Within PBEsol, Co2IrNi (P4/mmm) is found to have a magnetic moment of 1.05 μB/atom.
Within r²SCAN, triclinic SrAlSbO4 (P-1) is found to have a magnetic moment of 0.00 μB/atom.
CuGaRhO4 (Imma) was studied in r2SCAN+U, where its magnetic moment equals 0.00 μB/atom.
Within r2SCAN+rVV10, tetragonal MgBe3Po2Te2 (P-4m2) is found to have a magnetic moment of 0.00 μB/atom.
Within r²SCAN, monoclinic CaBeSiO4 (Cc) is found to have a magnetic moment of 0.00 μB/atom.
Within HSE03, tetragonal RuCo2NiAl4 (P4/mmm) (+2.4% biaxial strain in the (100) plane) is found to have a magnetic moment of 0.21 μB/atom.
Zr10NiSnSb4 (I422) was studied in r²SCAN, where its magnetic moment equals 0.00 μB/atom.
Within r²SCAN, monoclinic Cu2NiSi (P21/m) is found to have a magnetic moment of 0.00 μB/atom.
Within r²SCAN, cubic CaCu3Ga2Ru2O12 (Pn-3) is found to have a magnetic moment of 0.15 μB/atom.
Within r2SCAN+U, monoclinic CaLa2MoO6 (P21/c) is found to have a magnetic moment of 0.00 μB/atom.
trigonal RbCdPuBr6 (P-31c) was studied in r2SCAN+U, where its magnetic moment equals 0.56 μB/atom.
Within r2SCAN+rVV10, PuSeBr (Pmmn) is found to have a magnetic moment of 0.00 μB/atom.